DFT results

When PdAl (P213, no. 198) (shear strain of +0.75% between the [110] and [001] directions) is calculated with r²SCAN (remark: without LO-TO splitting), the top optical phonon is 341 cm⁻¹.

We ran r²SCAN on CdSiP2 (I-42d, no. 122) ((100)-plane biaxial strain: -1%) (remark: without LO-TO splitting) and found that its top optical phonon is 487 cm⁻¹.